Within HSE06, trigonal Al₃Rh₂ (P3̄m1) (lattice fixed to that of Pt₂Al₃) is found to have a lowest optical phonon at the zone centre (negative if imaginary) of 154.7 cm⁻¹.
Within r2SCAN, orthorhombic Ge₃SnO₈ (Cmmm) is found to have a lowest optical phonon at the zone centre (negative if imaginary) of 147.8 cm⁻¹, a mean lattice thermal conductivity at 300 K of 27.81 W/(m K) and a mean lattice thermal conductivity at 300 K with a single isotope of each element of 29.06 W/(m K).
Within HSE06, tetragonal Ni₂RhW (P4/mmm) is found to have a lowest optical phonon at the zone centre (negative if imaginary) of 130.1 cm⁻¹.
Within PBEsol, GeSi3C4 (P-4m2) (+1.5% uniaxial strain along [001]) is found to have a lowest optical phonon at the zone centre (negative if imaginary) of 203.5 cm⁻¹, a mean electronic relative permittivity of 7.328 and a long-wavelength refractive index (mean over directions) of 2.707.
monoclinic AlIn₂YN₄ (Pm) was studied in r2SCAN, where its lowest optical phonon at the zone centre (negative if imaginary) equals 90.14 cm⁻¹.
orthorhombic PbZnCdO₄ (Imma) was studied in PET-OMat-S (machine-learned potential), where its lowest optical phonon at the zone centre (negative if imaginary) equals 49.20 cm⁻¹, its mean lattice thermal conductivity at 300 K equals 7.000 W/(m K) and its mean lattice thermal conductivity at 300 K with a single isotope of each element equals 7.069 W/(m K).
Experiment gives unstrained NbKO3 (Amm2) an electronic permittivity of 4.69 and a refractive index of 2.33 (at 633 nm). Within r2SCAN+D3(BJ)-ATM, orthorhombic perovskite NbKO₃ (+1.6% biaxial strain parallel to (010)) is found to have a lowest optical phonon at the zone centre (negative if imaginary) of -180.2 cm⁻¹, a mean electronic relative permittivity of 4.907 and a long-wavelength refractive index (mean over directions) of 2.215.
monoclinic Cu₄Ag₃Co (P2/m) was studied in SevenNet-0 (machine-learned potential), where its lowest optical phonon at the zone centre (negative if imaginary) equals 11.73 cm⁻¹.
Within MACE-MPA-0 (machine-learned potential), tetragonal Cd₂Ba₂P₂O (I4/mmm) (lattice fixed to that of Ba₂Sr₂P₂O) is found to have a lowest optical phonon at the zone centre (negative if imaginary) of -83.74 cm⁻¹.
Within PET-OMat-S (machine-learned potential), tetragonal Al₃Rh₂Ti (P4/mmm) is found to have a lowest optical phonon at the zone centre (negative if imaginary) of 108.4 cm⁻¹.
In the lab, unstrained ZnS (sphalerite, F-43m) shows a refractive index of 2.37 (at 589 nm, mineral). In the lab, unstrained ZnS (zinc blende, F-43m) shows an electronic permittivity of 5.1. zinc-blende ZnS (F4̄3m) (shear strain of +4.5% between the [110] and [001] directions) was studied in BLYP+D3(BJ), where its lowest optical phonon at the zone centre (negative if imaginary) equals 276.3 cm⁻¹, its mean electronic relative permittivity equals 5.899 and its long-wavelength refractive index (mean over directions) equals 2.429.
Within MACE-MPA-0 (machine-learned potential), trigonal PbSrTeO₆ (P312) is found to have a lowest optical phonon at the zone centre (negative if imaginary) of 82.53 cm⁻¹.